{"formula": "TiTaSi₄", "sg": "F222, orthorhombic", "xc": "HSE12s", "volume of the conventional unit cell (Z = 4) [Å³]": 337.9, "volume per atom [Å³]": 14.08}
{"formula": "Cu3Au-type Ni₃Mn", "xc": "DFT (PBE)", "volume of the conventional unit cell [Å³]": 46.14, "number of atoms in the cell": 4, "volume per atom [Å³]": 11.53}
{"formula": "Mo₂RuIr₅Al₄", "sg": "I4/mmm, tetragonal", "xc": "DFT (r2SCAN)", "unit cell volume (Z = 2) [Å³]": 331.1, "volume per atom [Å³]": 13.80}
{"formula": "Ca₂SeF₂", "sg": "P-3m1, trigonal", "xc": "SevenNet-0 (machine-learned potential)", "cell volume V (Z = 1) [Å³]": 95.10, "volume per atom [Å³]": 19.02}
{"formula": "InAl7As8", "sg": "F-43m", "xc": "DFT (r2SCAN)", "cell volume [Å³]": 1505, "number of formula units Z": 4}
{"formula": "MgCuP", "sg": "P4/nmm", "xc": "DFT (r2SCAN)", "cell volume (6 atoms) [Å³]": 89.76}
{"formula": "InGaB₂N₄", "sg": "P3m1, trigonal", "xc": "DFT (PBE)", "unit cell volume [Å³]": 77.59, "number of atoms in the cell": 8, "volume per atom [Å³]": 9.699}
{"formula": "Nb₂Ru", "sg": "I4/mcm, tetragonal", "xc": "DFT (r2SCAN)", "unit-cell volume [Å³]": 206.9, "number of atoms in the cell": 12, "volume per atom [Å³]": 17.25}
{"formula": "SnSi3Ge4", "sg": "P3m1", "xc": "PET-MAD-S 1.6 (machine-learned potential)", "cell volume V [Å³]": 369.9, "number of atoms in the cell": 16, "volume per atom [Å³]": 23.12}
{"formula": "LiSrPt", "sg": "P6₃/mmc, hexagonal", "xc": "DFT (PBE)", "conventional cell volume [Å³]": 139.6, "number of formula units Z": 2}
{"formula": "BiCuVO₆", "sg": "P-1, triclinic", "xc": "r2SCAN+rVV10", "volume of the unit cell [Å³]": 424.4, "number of atoms in the cell": 36}
{"formula": "rhombohedral CsGeCl₃", "xc": "TPSS", "conventional cell volume (hexagonal axes) [Å³]": 512.3, "number of formula units Z": 3}
{"formula": "Sc₂TaNbO₈", "sg": "Pnc2, orthorhombic", "xc": "DFT (PBEsol)", "unit-cell volume [Å³]": 274.8, "number of atoms in the cell": 24, "volume per atom [Å³]": 11.45}
{"formula": "KNi2P2", "sg": "C2/m", "xc": "r2SCAN+rVV10", "conventional cell volume (Z = 2) [Å³]": 184.9}
{"formula": "HfV₂N", "sg": "P4/nmm, tetragonal", "xc": "HSE12s", "unit cell volume [Å³]": 100.7, "number of atoms in the cell": 8, "volume per atom [Å³]": 12.59}
{"formula": "La2ZnCu", "sg": "Amm2", "xc": "hybrid DFT (HSE06)", "volume of the conventional unit cell (8 atoms) [Å³]": 212.5}
{"formula": "Sc5NiPd4", "sg": "P4/mmm", "xc": "DFT (r2SCAN)", "unit cell volume [Å³]": 174.3, "number of formula units Z": 1, "volume per atom [Å³]": 17.43}
{"formula": "Ir₂Si₃", "sg": "C2/m, monoclinic", "xc": "DFT (r2SCAN)", "volume of the unit cell [Å³]": 1802, "number of formula units Z": 24}
{"formula": "ScNi₉In₂", "sg": "R-3m, rhombohedral", "xc": "DFT (r2SCAN)", "unit cell volume (hexagonal axes) [Å³]": 467.3, "number of formula units Z": 3}
{"formula": "Ti₁₁Ta₇Sn₉C₁₂", "sg": "P31m, trigonal", "xc": "DFT (r2SCAN)", "unit cell volume [Å³]": 565.9, "number of formula units Z": 1}
{"formula": "TaPtSi", "sg": "P-62m, hexagonal", "xc": "DFT (PBEsol)", "cell volume [Å³]": 134.8, "number of atoms in the cell": 9, "volume per atom [Å³]": 14.98}
{"formula": "GeB₂Se₅", "sg": "P-1, triclinic", "xc": "r2SCAN+rVV10", "unit cell volume (32 atoms) [Å³]": 754.6, "volume per atom [Å³]": 23.58}
{"formula": "SrZnAsF", "sg": "P4/nmm, tetragonal", "xc": "DFT (r2SCAN)", "volume of the conventional unit cell (Z = 2) [Å³]": 153.1}
{"formula": "CuBe2BS4", "sg": "Pmn21", "xc": "DFT (r2SCAN)", "cell volume V [Å³]": 228.6, "number of formula units Z": 2}
{"formula": "NaTmS₂", "sg": "R-3m, rhombohedral", "xc": "r2SCAN+rVV10", "unit-cell volume (hexagonal axes, Z = 3) [Å³]": 258.0, "volume per atom [Å³]": 21.50}
{"formula": "NdNiAl₄Ge₂", "sg": "R-3m, rhombohedral", "xc": "DFT (r2SCAN)", "volume of the unit cell (hexagonal axes, Z = 3) [Å³]": 457.0, "volume per atom [Å³]": 19.04}
{"formula": "KRhO₂", "sg": "R3m, rhombohedral", "xc": "DFT (r2SCAN)", "unit cell volume (hexagonal axes, Z = 3) [Å³]": 153.3, "volume per atom [Å³]": 12.78}
{"formula": "Mg₂Zn₂GaAsSe₄", "sg": "R3m, rhombohedral", "xc": "DFT (r2SCAN)", "unit cell volume (hexagonal axes) [Å³]": 723.0, "number of formula units Z": 3}
{"formula": "YPd₂O₄", "sg": "I4₁/a, tetragonal", "xc": "DFT (PBE)", "volume of the conventional unit cell [Å³]": 339.1, "number of atoms in the cell": 28}
{"formula": "Nb₂SeS₂", "sg": "P2₁/c, monoclinic", "xc": "r2SCAN+rVV10", "conventional cell volume (Z = 8) [Å³]": 754.8, "volume per atom [Å³]": 18.87}
{"formula": "Pb₃ZnSSe₃", "sg": "Amm2, orthorhombic", "xc": "DFT (PBEsol)", "cell volume (Z = 2) [Å³]": 428.1, "volume per atom [Å³]": 26.76}
{"formula": "Pb3Mo2F12", "sg": "P-6", "xc": "DFT (PBEsol)", "cell volume (17 atoms) [Å³]": 312.5}